DFT results

compound; space group; functional; softest optical mode frequency at q = 0 (negative if unstable) [cm-1]
FeP2; I4/mcm; GGA-PBEsol; 184.7